InS$_{2}$H (Pmn2$_{1}$) was studied in a learned potential, harmonic, on a structure that the potential relaxed and DFT didn't, where its ratio of the lowest phonon gap's upper edge to its lower (1 if there is no gap) by a learned potential equals 1.11, its zero-point energy by a learned potential equals 82.8 meV per atom and its vibrational entropy at 298 K by a learned potential equals 102.4 J/(mol K).

ScSe (P63/mmc) was studied in PET-OMAD, harmonic (on a structure that the potential relaxed and DFT didn't), where its ratio of the lowest phonon gap's upper edge to its lower (1 if there is no gap) by a learned potential equals 1, its zero-point energy by a learned potential equals 31.2 meV per atom, its vibrational entropy at 298 K by a learned potential equals 65.6 J/(mol K) and its harmonic heat capacity at 298 K by a learned potential equals 47.0 J/(mol K).

Within a learned potential, harmonic, on a structure that the potential relaxed and DFT didn't, Be$_{2}$CuTlTe$_{4}$ (Pc) is found to have a ratio of the lowest phonon gap's upper edge to its lower (1 if there is no gap) by a learned potential of 2.42, a zero-point energy by a learned potential of 36.3 meV per atom and a vibrational entropy at 298 K by a learned potential of 284.8 J/(mol K).

IrLi$_{5}$Ge$_{2}$ (P-4m2) was studied in PET-MAD, harmonic, on a structure that the potential relaxed and DFT didn't, where its ratio of the lowest phonon gap's upper edge to its lower (1 if there is no gap) by a learned potential equals 1.05, its zero-point energy by a learned potential equals 47.7 meV per atom and its vibrational entropy at 298 K by a learned potential equals 206.4 J/(mol K).

KTaTe2 (P-6m2) (element: Te) was studied in a learned potential, harmonic, on a structure that the potential relaxed and DFT didn't, where its ratio of the lowest phonon gap's upper edge to its lower (1 if there is no gap) by a learned potential equals 1, its zero-point energy by a learned potential equals 24.5 meV per atom, its vibrational entropy at 298 K by a learned potential equals 155.6 J/(mol K), its mean frequency of Te's vibrations by a learned potential equals 134 cm⁻¹ and its root-mean-square displacement of Te along one axis at 298 K by a learned potential equals 0.083 Å.

AlMg$_{4}$NaP$_{4}$ (C2/m) was studied in a learned potential, harmonic, on a structure that the potential relaxed and DFT didn't, where its ratio of the lowest phonon gap's upper edge to its lower (1 if there is no gap) by a learned potential equals 1, its zero-point energy by a learned potential equals 44.5 meV per atom and its vibrational entropy at 298 K by a learned potential equals 256 J/(mol K).

Within PET-OMAD, harmonic (on a structure that the potential relaxed and DFT didn't), ZnMgNF (Pmc2$_{1}$) (element: Zn) is found to have a ratio of the lowest phonon gap's upper edge to its lower (1 if there is no gap) by a learned potential of 1.18, a zero-point energy by a learned potential of 61.4 meV per atom, a vibrational entropy at 298 K by a learned potential of 96.0 J/(mol K), a harmonic heat capacity at 298 K by a learned potential of 78.0 J/(mol K) and a mean frequency of Zn's vibrations by a learned potential of 179 cm⁻¹.

Within PET-MAD, harmonic, on a structure that the potential relaxed and DFT didn't, Pt4Zn3Al (I4/mmm) is found to have a ratio of the lowest phonon gap's upper edge to its lower (1 if there is no gap) by a learned potential of 1.15, a zero-point energy by a learned potential of 27.2 meV per atom and a vibrational entropy at 298 K by a learned potential of 298.4 J/(mol K).

Within PET-MAD, harmonic (on a structure that the potential relaxed and DFT didn't), ThCl$_{2}$ (R-3m) is found to have a ratio of the lowest phonon gap's upper edge to its lower (1 if there is no gap) by a learned potential of 1.7, a zero-point energy by a learned potential of 27.9 meV per atom, a vibrational entropy at 298 K by a learned potential of 111.6 J/(mol K) and a harmonic heat capacity at 298 K by a learned potential of 71.1 J/(mol K).

Pd4SbTe7 (P3m1) was studied in PET-MAD, harmonic (on a structure that the potential relaxed and DFT didn't), where its ratio of the lowest phonon gap's upper edge to its lower (1 if there is no gap) by a learned potential equals 1.14, its zero-point energy by a learned potential equals 21.1 meV per atom, its vibrational entropy at 298 K by a learned potential equals 515 J/(mol K) and its harmonic heat capacity at 298 K by a learned potential equals 290 J/(mol K).

P$_{4}$O$_{7}$S (Pmc2$_{1}$) was studied in a learned potential, harmonic, on a structure that the potential relaxed and DFT didn't, where its ratio of the lowest phonon gap's upper edge to its lower (1 if there is no gap) by a learned potential equals 1.02, its zero-point energy by a learned potential equals 93.3 meV per atom and its vibrational entropy at 298 K by a learned potential equals 192 J/(mol K).

Within PET-OMAD, harmonic (on a structure that the potential relaxed and DFT didn't), L10 ZnPt (element: Zn) is found to have a ratio of the lowest phonon gap's upper edge to its lower (1 if there is no gap) by a learned potential of 1, a zero-point energy by a learned potential of 25.4 meV per atom, a vibrational entropy at 298 K by a learned potential of 75.8 J/(mol K), a harmonic heat capacity at 298 K by a learned potential of 47.8 J/(mol K), a mean frequency of Zn's vibrations by a learned potential of 168 cm⁻¹ and a root-mean-square displacement of Zn along one axis at 298 K by a learned potential of 0.079 Å.

Within PET-MAD, harmonic (on a structure that the potential relaxed and DFT didn't), Cs4Ag3InTe4Cl2 (C222) is found to have a ratio of the lowest phonon gap's upper edge to its lower (1 if there is no gap) by a learned potential of 1.07, a zero-point energy by a learned potential of 13.0 meV per atom, a vibrational entropy at 298 K by a learned potential of 794 J/(mol K) and a harmonic heat capacity at 298 K by a learned potential of 344 J/(mol K).

Th3Pt3Sb4 (I-43d) was studied in PET-MAD, harmonic, on a structure that the potential relaxed and DFT didn't, where its ratio of the lowest phonon gap's upper edge to its lower (1 if there is no gap) by a learned potential equals 1.09, its zero-point energy by a learned potential equals 20.5 meV per atom and its vibrational entropy at 298 K by a learned potential equals 426 J/(mol K).

Within PET-MAD, harmonic, on a structure that the potential relaxed and DFT didn't, ThBeGa2B (I4mm) (element: B) is found to have a ratio of the lowest phonon gap's upper edge to its lower (1 if there is no gap) by a learned potential of 1.29, a zero-point energy by a learned potential of 44.7 meV per atom, a vibrational entropy at 298 K by a learned potential of 138.0 J/(mol K), a mean frequency of B's vibrations by a learned potential of 324 cm⁻¹, a mean force constant of B by a learned potential of 71 N/m and a root-mean-square displacement of B along one axis at 0 K by a learned potential of 0.0717 Å.

Within PET-MAD, harmonic (on a structure that the potential relaxed and DFT didn't), CaO$_{2}$ (Immm) is found to have a ratio of the lowest phonon gap's upper edge to its lower (1 if there is no gap) by a learned potential of 1.88, a zero-point energy by a learned potential of 60.7 meV per atom, a vibrational entropy at 298 K by a learned potential of 62.1 J/(mol K) and a harmonic heat capacity at 298 K by a learned potential of 60.3 J/(mol K).